DFT results

## NaCr(CO3)(PO4) (P21)
r2SCAN+U results
energy above hull (E_hull): 80 meV atom⁻¹
ρ_calc: 2.73 g cm⁻³

## K2CeSi3O9 (P63/m)
DFT (r2SCAN) results
energy above hull (E_hull): 0.0 meV atom⁻¹
cohesive energy of the solid: 6.03 eV per atom
ρ_calc: 3.25 g cm⁻³

## SrPbMnCl6 (P-31c)
r2SCAN+U+rVV10 results
energy above hull (E_hull): 62 meV atom⁻¹
ρ_calc: 3.68 g cm⁻³
formation energy per atom including spin-orbit coupling: -1.863 eV per atom

## Rb2PbSn2Se4 (C2/m, #12)
r2SCAN+rVV10 results
energy above hull (E_hull): 25 meV atom⁻¹
cohesive energy of the solid: 3.35 eV per atom
ρ_calc: 5.39 g cm⁻³
formation energy per atom including spin-orbit coupling: -0.820 eV per atom

## BaCuSbTe3 (P21/m, #11)
r2SCAN+rVV10 results
energy above hull (E_hull): 40 meV atom⁻¹
cohesive energy of the solid: 3.52 eV per atom
ρ_calc: 6.05 g cm⁻³
formation energy per atom including spin-orbit coupling: -0.731 eV per atom

## RbK3Au2Sb2 (Pm, #6)
r2SCAN+rVV10 results
energy above hull (E_hull): 3 meV atom⁻¹
cohesive energy of the solid: 2.68 eV per atom
ρ_calc: 5.16 g cm⁻³
formation energy per atom including spin-orbit coupling: -0.571 eV per atom

## sodium arsenide (P63cm, #185)
DFT (r2SCAN) results
energy above hull (E_hull): 0.0 meV atom⁻¹
cohesive energy of the solid: 2.08 eV per atom
ρ_calc: 2.42 g cm⁻³
experiment: Na3As (hexagonal, P63/mmc): density 2.328 g/cm³

## Sc2Zr2O7 (C2/m, #12)
DFT (r2SCAN) results
energy above hull (E_hull): 178 meV atom⁻¹
cohesive energy of the solid: 7.19 eV per atom
ρ_calc: 3.96 g cm⁻³